DFT results

crystal  symmetry  theory  result
PbAl2HfO6  Amm2  SevenNet-l3i5 (machine-learned potential)  unit cell volume (20 atoms) 229.9 Å³
Ba$_2$Sr  P6$_2$22  r2SCAN  unit-cell volume 566.6 Å³; number of formula units Z 3
Ti2Ir6B  Fm-3m  PBE  unit cell volume 501.8 Å³; number of atoms in the cell 36; volume per atom 13.94 Å³
TmIrSn  P$\bar{6}$2m  r2SCAN  unit-cell volume 184.0 Å³; number of atoms in the cell 9
HoPt3  Pm-3m  r2SCAN  unit-cell volume (Z = 1) 67.84 Å³; volume per atom 16.96 Å³
CoNi4  R-3m  PBEsol  unit cell volume (hexagonal axes) 155.6 Å³; number of atoms in the cell 15; volume per atom 10.37 Å³
B$_2$Al$_2$PAs$_3$  Cm  PBEsol  volume of the conventional unit cell 279.5 Å³; number of formula units Z 2; volume per atom 17.47 Å³
Sn$_2$Si$_3$Ge$_5$  I$\bar{4}$m2  GFN1-xTB (tight binding)  cell volume V (20 atoms) 496.4 Å³; volume per atom 24.82 Å³
Fe2Rh5Cu  I4/mmm  PBEsol  unit cell volume 205.6 Å³; number of formula units Z 2
W$_2$B  I4/mcm  PET-OMat-S (machine-learned potential)  volume of the unit cell (12 atoms) 149.2 Å³
Al$_2$SeO$_6$  Pnnm  HSE06  unit cell volume 168.5 Å³; number of formula units Z 2
Ti5CN4  I4/m  PBEsol  cell volume (20 atoms) 188.2 Å³; volume per atom 9.408 Å³
HfWO5  I4mm  PBE  volume of the conventional unit cell 274.5 Å³; number of atoms in the cell 14
Cs3In3P2  R-3m  r2SCAN  unit cell volume (hexagonal axes, 24 atoms) 809.6 Å³
CuInSnSe$_4$  Imma  MS2  unit-cell volume 668.5 Å³; number of formula units Z 4
HgRhNiIn  F-43m  rVV10  volume of the unit cell (Z = 4) 271.6 Å³; volume per atom 16.97 Å³
In3ScO6  R3  SevenNet-0 (machine-learned potential)  unit cell volume (hexagonal axes, 30 atoms) 389.2 Å³
TiWNiAl$_5$  P2  PBEsol  unit cell volume (Z = 1) 116.0 Å³; volume per atom 14.49 Å³
Cr2Rh3  I4/mmm  PBEsol  volume of the conventional unit cell 126.5 Å³; number of atoms in the cell 10
α-YbH$_2$  -  MACE-MPA-0 (machine-learned potential)  volume of the conventional unit cell (Z = 4) 135.2 Å³
Zr4Se7S  Cm  HSE06+D3(BJ)  unit-cell volume 572.5 Å³; number of formula units Z 2
Th$_3$MgC  Pm$\bar{3}$m  r2SCAN  cell volume (5 atoms) 134.6 Å³
CsCuZrS$_3$  Cmcm  rev-vdW-DF2  cell volume (Z = 4) 565.0 Å³
BeP$_2$  P4$_1$2$_1$2  HSE06  cell volume (24 atoms) 390.5 Å³
ScB$_2$C$_2$  P4/mbm  PBEsol  volume of the conventional unit cell (Z = 2) 88.92 Å³; volume per atom 8.892 Å³
Cs$_2$(N$_3$)(OH)  Pnma  r2SCAN  unit cell volume (Z = 4) 577.1 Å³
AgIn3Sb2Te2  P-4m2  r²SCAN+rVV10  unit-cell volume 273.1 Å³; number of atoms in the cell 8
PaHfRh2  Fm-3m  r2SCAN  conventional cell volume 302.2 Å³; number of atoms in the cell 16
Cu$_5$SbTe$_2$  I4/mmm  LDA  cell volume (Z = 2) 288.5 Å³; volume per atom 18.03 Å³
Ga$_4$As$_3$P  P$\bar{4}$3m  PET-OMat-S (machine-learned potential)  unit-cell volume (8 atoms) 184.5 Å³; volume per atom 23.06 Å³
KNaPH  P3m1  HSE06  unit cell volume (4 atoms) 93.05 Å³; volume per atom 23.26 Å³
Ta3NbC3  Cm  PET-OMat-S (machine-learned potential)  unit cell volume 175.1 Å³; number of formula units Z 2; volume per atom 12.50 Å³